Zr5Pb3Si (P63/mcm) was studied in DFT-r2SCAN, where its states at the Fermi level equals 0.58 per eV per atom.
Within MACE-MPA-0 (machine-learned potential), SnZn4S5 (R-3m, no. 166) (remark: without LO-TO splitting) is found to have a highest zone-center phonon of 273 cm⁻¹.
Within DFT-r2SCAN, LiEr2S2O8F3 (Pbcn, no. 60) is found to have a density of 5.26 g/cm³.
IrSr2 (Fm-3m, no. 225) was studied in DFT-r2SCAN, where its theoretical band gap equals 0.00 eV.
Ga4PtIr3Ca2 (P-4m2, no. 115) was studied in DFT-r2SCAN, where its states at the Fermi level per eV per atom of its element (Ca 3d) equals 0.20, its states at the Fermi level per eV per atom of its element (Ir 5d) equals 0.38, its states at the Fermi level per eV per atom of its element (Pt 5d) equals 0.14, its states at the Fermi level per eV per atom of its element (Ga 4s) equals 0.059 and its states at the Fermi level per eV per atom of its element (Ga 4p) equals 0.30.
K2SrZn2O4 (Pnna) was studied in DFT-HSE06, where its theoretical band gap equals 3.76 eV.
Within r2SCAN+rVV10, P63mc AlN (10-10)/R-3m RbLaO2 (0001) is found to have a work of separation of 0.225 J/m², a shortest distance across of 3.31 Å and an interface dipole of 0.797 eV.
monolayer WSSe (Se side down) on NiSi2(110) was studied in r2SCAN+rVV10 with HSE06 band edges (remark: this method failed a lab check: a barrier's change between two contacts, against spectra), where its electron barrier equals 1.47 eV and its hole barrier equals 0.461 eV.